Computed values

Within r²SCANh, RbAuS3 [#15] is found to have a M_tot per f.u. of 0.00 Bohr magnetons. Within r²SCAN, CoRhZn2 [#139] is found to have a total spin moment of 0.00 μB/formula unit. Fe2ZnSi [#123] was studied in TPSS (remark: another spin order may be lower), where its magnetic moment equals 1.44 μB per formula unit. CsNaFe2Si2O8 [#4] was studied in r²SCAN+U+rVV10, where its magnetic moment per formula unit equals 0.00 μB. Within r²SCAN+rVV10, Bi2CuCoO6 [#146] is found to have a magnetic moment of 2.0 μB per formula unit. CoAl2 [#164] was studied in BLYP, where its total magnetic moment per formula unit equals 0.49 μB. BaSrYFeO6 [#216] was studied in r²SCAN (remark: another spin order may be lower), where its magnetic moment equals 3.0 μB per formula unit. Within GGA-PBE, Lu3Co11B4 [#191] is found to have a magnetic moment per formula unit of 6.8 μB. Within GGA-PBE, YB2Se [#139] is found to have a total magnetic moment per formula unit of 0.00 μB. Co3Si [#63] was studied in HSE, where its magnetic moment equals 4.19 μB/formula unit. Cu2MnTe3 [#11] was studied in r²SCAN, where its magnetic moment equals 3.51 μB/formula unit. Ba2CoTcO6 [Fm-3m] was studied in r²SCAN+U, where its total magnetic moment equals 0.00 μB per formula unit. Within r²SCAN, PbReF6 [#148] (remark: another spin order may be lower) is found to have a magnetic moment of 3.00 μB per formula unit. Within SCAN, FeRhPt4 [#38] (remark: another spin order may be lower) is found to have a magnetic moment of 5.91 μB/formula unit. Cu3FeSb2 [#99] was studied in GGA-PBE (remark: another spin order may be lower), where its net magnetic moment equals 2.69 μB per formula unit. VCu3 [P63/mmc] was studied in r²SCAN, where its magnetic moment equals 0.00 μB per formula unit. Rb2Mn4AuAs3 [#123] was studied in r²SCAN+rVV10, where its net magnetic moment equals 0.00 μB per formula unit. Os2AlSi2 [#164] was studied in r²SCAN+rVV10, where its magnetic moment per formula unit equals 0.00 μB. Within r²SCAN, W3CoB3 [Cmcm] is found to have a total spin moment of 0.00 μB per formula unit. Within r²SCAN, NaBaBN2 [#129] is found to have a net magnetic moment of 0.00 μB per formula unit. Within r²SCAN, GeTe [R-3m] is found to have a net moment of 0.00 μB/formula unit. Within r²SCAN, FeNi2Pt6 [#69] is found to have a net moment per formula unit of 7.24 μB. Within r²SCAN, antiperovskite Fe3GaN is found to have a total spin moment of 6.19 μB per formula unit. Within BEEF-vdW, TlCrSe2 [#194] (remark: the magnetic order is undecided) is found to have a magnetic moment per formula unit of 3.01 μB.